Simulation summary

ordered Sc$_{0.25}$Ga$_{0.75}$N (space group #8), neutral N vacancy (V$_{N}$)
functional: DFT (r2SCAN)
change of the net moment by a vacancy: 1 μB

In$_{2}$GeSe$_{4}$ (space group #12), neutral Se vacancy (V$_{Se}$)
functional: r2SCAN+rVV10
change of the net moment by a vacancy: 0.00 μB

SnTa$_{2}$TeO$_{10}$ (space group #1), neutral O vacancy (V$_{O}$)
functional: DFT (r2SCAN)
change of the net moment by a vacancy: 0.00 μB

Pt$_{5}$Cd$_{2}$AlSi$_{7}$ (space group #160), neutral Cd vacancy (V$_{Cd}$)
functional: DFT (r2SCAN)
change of the net moment by a vacancy: 0.00 μB

InTe (space group P63/mmc), neutral Te vacancy
functional: r2SCAN+rVV10
change of the net moment by a vacancy: 0.00 μB

Na2Cu2ThSe4 (space group C2/m), neutral Cu vacancy
functional: DFT (r2SCAN)
change of the net moment by a vacancy: 0.00 μB

Ba$_{2}$AlTaO$_{6}$ (space group #225), neutral O vacancy (V$_{O}$)
functional: DFT (r2SCAN)
change of the net moment by a vacancy: 0.00 μB

LiCuIn$_{2}$S$_{4}$ (space group #82), neutral In vacancy (V$_{In}$)
functional: r2SCAN+rVV10
change of the net moment by a vacancy: 2.9 μB

Ti$_{3}$N$_{2}$ (space group #167), neutral N vacancy (V$_{N}$)
functional: DFT (r2SCAN)
change of the net moment by a vacancy: 0.00 μB

Zr$_{3}$Ag$_{2}$Zn$_{2}$ (space group #139), neutral Zn vacancy (V$_{Zn}$)
functional: DFT (r2SCAN)
change of the net moment by a vacancy: 0.66 μB

Zn$_{20}$BeS$_{20}$ (space group #1), neutral Zn vacancy (V$_{Zn}$)
functional: DFT (r2SCAN)
change of the net moment by a vacancy: 0.00 μB

MnV$_{2}$Se$_{3}$ (space group #194), neutral Mn vacancy (Vac$_{Mn}$)
functional: DFT (r2SCAN)
change of the net moment by a vacancy: 5.04 μB

TiWFe$_{4}$Al$_{2}$ (space group #123), neutral Fe vacancy (V$_{Fe}$)
functional: DFT (r2SCAN)
change of the net moment by a vacancy: 0.00 μB

Y$_{2}$SiSe (space group #141), neutral Se vacancy (V$_{Se}$)
functional: r2SCAN+rVV10
change of the net moment by a vacancy: 0.00 μB